Computed values

1. triclinic Mg2PdO4 (P1): the study of doping limits (r2SCAN, against HSE06's band edges) p-type doping limit relative to the valence band maximum 1.14 eV, n-type Fermi-level limit below EC 0.29 eV, minimum of the electron and hole doping limits 0.29 eV
2. triclinic In14AlSb3As12 (P1): the study of doping limits (r2SCAN, against HSE06's band edges) p-type doping limit relative to the valence band maximum -0.40 eV, n-type Fermi-level limit below EC -1.08 eV
3. zinc-blende ZnS: the study of doping limits (r2SCAN, against HSE06's band edges) p-type doping limit relative to the valence band maximum -0.38 eV, n-type Fermi-level limit below EC 0.12 eV